{"formula": "Mg6In5Ga", "sg": "Cmmm", "xc": "r2SCAN", "hyperbolic bandwidth [eV]": 0.09, "⟨ε2^inter⟩ (800–2500 nm)": 19}
{"formula": "La2Au2Sb", "sg": "No. 127", "xc": "r2SCAN+rVV10", "hyperbolic bandwidth [eV]": 0.00, "⟨ε2^inter⟩ (800–2500 nm)": 33}
{"formula": "Co2Zn", "sg": "I4/mmm", "xc": "r2SCAN", "hyperbolic bandwidth [eV]": 0.00, "⟨ε2^inter⟩ (800–2500 nm)": 26}
{"formula": "La6N5S", "sg": "C2/m", "xc": "r2SCAN", "hyperbolic bandwidth [eV]": 0.00, "⟨ε2^inter⟩ (800–2500 nm)": 0.73}
{"formula": "ScNiZn4", "sg": "C2/m", "xc": "r2SCAN", "hyperbolic bandwidth [eV]": 0.00, "⟨ε2^inter⟩ (800–2500 nm)": 46}
{"formula": "Sr3Pd4Zn4", "sg": "Immm", "xc": "r2SCAN", "hyperbolic bandwidth [eV]": 0.00, "⟨ε2^inter⟩ (800–2500 nm)": 31}
{"formula": "CaSb", "sg": "No. 189", "xc": "r2SCAN+rVV10", "hyperbolic bandwidth [eV]": 0.39, "⟨ε2^inter⟩ (800–2500 nm)": 9.1}
{"formula": "Mg6Ni2Ag", "sg": "No. 71", "xc": "r2SCAN", "hyperbolic bandwidth [eV]": 0.00, "⟨ε2^inter⟩ (800–2500 nm)": 43}
{"formula": "Sc6MgIn", "sg": "No. 123", "xc": "r2SCAN", "hyperbolic bandwidth [eV]": 0.00, "⟨ε2^inter⟩ (800–2500 nm)": 37}
{"formula": "Ni6In2N", "sg": "No. 123", "xc": "r2SCAN", "hyperbolic bandwidth [eV]": 0.00, "⟨ε2^inter⟩ (800–2500 nm)": 39}
{"formula": "Ti3Rh2Cu", "sg": "No. 123", "xc": "r2SCAN", "hyperbolic bandwidth [eV]": 0.00, "⟨ε2^inter⟩ (800–2500 nm)": 46}
{"formula": "Ca2CuGa", "sg": "No. 11", "xc": "r2SCAN", "hyperbolic bandwidth [eV]": 0.00, "⟨ε2^inter⟩ (800–2500 nm)": 36}
{"formula": "Nb2MnFe3", "sg": "No. 194", "xc": "r2SCAN", "hyperbolic bandwidth [eV]": 0.00, "⟨ε2^inter⟩ (800–2500 nm)": 66}
{"formula": "Y2Ag4Al3", "sg": "No. 69", "xc": "r2SCAN", "hyperbolic bandwidth [eV]": 0.00, "⟨ε2^inter⟩ (800–2500 nm)": 29}
{"formula": "Mg2Ir3Sn", "sg": "No. 164", "xc": "r2SCAN", "hyperbolic bandwidth [eV]": 0.00, "⟨ε2^inter⟩ (800–2500 nm)": 17}
{"formula": "Y3RuAu2", "sg": "No. 123", "xc": "r2SCAN", "hyperbolic bandwidth [eV]": 0.00, "⟨ε2^inter⟩ (800–2500 nm)": 28}
{"formula": "Sr2Zn6Si3", "sg": "No. 189", "xc": "r2SCAN", "hyperbolic bandwidth [eV]": 0.08, "⟨ε2^inter⟩ (800–2500 nm)": 14}
{"formula": "La4HfAs5", "sg": "No. 79", "xc": "r2SCAN+rVV10", "hyperbolic bandwidth [eV]": 0.00, "⟨ε2^inter⟩ (800–2500 nm)": 3.0}
{"formula": "HfCoSi", "sg": "No. 63", "xc": "r2SCAN", "hyperbolic bandwidth [eV]": 0.00, "⟨ε2^inter⟩ (800–2500 nm)": 29}
{"formula": "SrMg6Ni6", "sg": "No. 71", "xc": "r2SCAN", "hyperbolic bandwidth [eV]": 0.00, "⟨ε2^inter⟩ (800–2500 nm)": 36}
{"formula": "SrIrInSn", "sg": "No. 160", "xc": "r2SCAN", "hyperbolic bandwidth [eV]": 0.00, "⟨ε2^inter⟩ (800–2500 nm)": 18}
{"formula": "Pd3In2", "sg": "No. 194", "xc": "r2SCAN", "hyperbolic bandwidth [eV]": 0.00, "⟨ε2^inter⟩ (800–2500 nm)": 49}
{"formula": "CrFe2Zn", "sg": "No. 35", "xc": "r2SCAN", "hyperbolic bandwidth [eV]": 0.00, "⟨ε2^inter⟩ (800–2500 nm)": 50}
{"formula": "SrPt2Ga2", "sg": "No. 139", "xc": "r2SCAN", "hyperbolic bandwidth [eV]": 0.00, "⟨ε2^inter⟩ (800–2500 nm)": 37}
{"formula": "YAg2SnS4", "sg": "No. 10", "xc": "r2SCAN", "hyperbolic bandwidth [eV]": 0.21, "⟨ε2^inter⟩ (800–2500 nm)": 0.78}
{"formula": "Sr3Au3In8", "sg": "No. 71", "xc": "r2SCAN", "hyperbolic bandwidth [eV]": 0.00, "⟨ε2^inter⟩ (800–2500 nm)": 41}
{"formula": "LaCu4", "sg": "No. 139", "xc": "r2SCAN", "hyperbolic bandwidth [eV]": 0.00, "⟨ε2^inter⟩ (800–2500 nm)": 39}
{"formula": "Ba2Hg3Pd7O14", "sg": "No. 12", "xc": "r2SCAN", "hyperbolic bandwidth [eV]": 0.16, "⟨ε2^inter⟩ (800–2500 nm)": 2.4}
{"formula": "YAu6Si2", "sg": "P4/mmm", "xc": "r2SCAN", "hyperbolic bandwidth [eV]": 0.00, "⟨ε2^inter⟩ (800–2500 nm)": 38}
{"formula": "Zn3In5", "sg": "No. 65", "xc": "r2SCAN", "hyperbolic bandwidth [eV]": 0.00, "⟨ε2^inter⟩ (800–2500 nm)": 57}
{"formula": "La2NiPt3Ga4", "sg": "No. 115", "xc": "r2SCAN", "hyperbolic bandwidth [eV]": 0.00, "⟨ε2^inter⟩ (800–2500 nm)": 38}